Computed values

When NbW2MoS8 (niobium tungsten molybdenum sulfide) in #25 is calculated with r²SCAN+rVV10, the states at the Fermi level is 0.21 per eV per atom. When InGa3O6 (indium gallium oxide) in #8 is calculated with DFT-r2SCAN, the powder d is 1.30 pm/V, the largest d with pump and harmonic polarised alike is 2.59 pm/V and the Miller ratio is 0.054 pm/V. When Sc3Pd4Zn intermetallic in #166 is calculated with DFT-r2SCAN, the electrons per atom (filled shells, Sc 3d) is 1.8, the band centre from the Fermi level (filled shells, Sc 3d) is -2.56 eV, the electrons per atom (filled shells, Pd 4d) is 9.3, the band centre from the Fermi level (filled shells, Pd 4d) is -3.62 eV, the electrons per atom (filled shells, Zn 3d) is 10 and the band centre from the Fermi level (filled shells, Zn 3d) is -7.28 eV. We ran DFT-r2SCAN on Y6Ni2Ir in Immm and found that its unscreened plasma energy of free electrons is 1.73 eV, its least unscreened plasma energy over polarisations is 1.51 eV, its lowest plasmon is 12.34 eV, its sunlight absorbed by an opaque piece is 44 %, its daylight through a 10 nm film is 23 % and its width of hyperbolic range is 0.00 eV. We ran r²SCAN+rVV10 on RbKZn2AsP in #156 and found that its mean electron effective mass is 0.15 m_e. We ran DFT-HSE06 on Ba on Hf's site next to Sn on Hf's site in monoclinic HfO2 in P21/c (remark: the host may rearrange around Ba_Hf–Sn_Hf(+1); a lower state of Ba_Hf–Sn_Hf(+1) may be missing; the host may rearrange around Ba_Hf(+1); a lower state of Ba_Hf(+1) may be missing) and found that its binding energy (positive if they attract) (Fermi level at the host's own trapped hole's level) is 0.54 eV. We ran DFT-r2SCAN on Sr2Ag3AlGe4 (strontium silver aluminum germanide) in #115 and found that its volume is 21.4 Å³/atom. When the (010) surface of Rh2S3 in Pbcn (6.0 Å film) is calculated with HISS (remark: doubtful: it includes the strain energy of another functional's geometry), the surface energy is 1.39 J/m2. When AlOsNCl6 in #7 is calculated with r²SCAN+rVV10, the net magnetic moment is 0.00 μB/atom. When SrAlIrO6 (strontium aluminum iridium oxide) in #149 is calculated with DFT-r2SCAN, the largest spin moment within a sphere is 0.70 μB. We ran DFT-r2SCAN on La5Sc4 intermetallic in #139 and found that its volume is 31.9 Å³/atom. When Y2Ni intermetallic in #62 is calculated with DFT-r2SCAN, the net magnetic moment is 0.00 μB/atom. When LaScGe (lanthanum scandium germanide) in #139 (spin-unpolarized) is calculated with DFT-r2SCAN, the formation energy is -0.80 eV/atom. We ran r²SCAN+rVV10 shifted to the HSE06 gap on Sr3Ge2P4 in P21/c and found that its refractive index at 589 nm (at 3° from a) is 3.62, its refractive index at 589 nm (along b) is 3.70 and its refractive index at 589 nm (nearly perpendicular to the ab plane) is 4.01. We ran r²SCAN with HSE06 band edges on the V_Mg defect in cubic Mg2Sn and found that its transition level above valence band (0/-1) is 0.01 eV, its transition level below conduction band (0/-1) is 0.18 eV, its transition level above valence band (-1/-2) is 0.06 eV and its transition level below conduction band (-1/-2) is 0.14 eV. We ran PET-MAD-S 1.6 (machine-learned potential) on Sc2Sn in P4/nmm and found that its elastic constant C44 is 44.97 GPa, its Poisson's ratio (Hill average) is 0.238, its longitudinal speed of sound in a polycrystal is 5.109 km/s, its transverse speed of sound in a polycrystal is 2.996 km/s and its elastic Debye temperature is 342.4 K.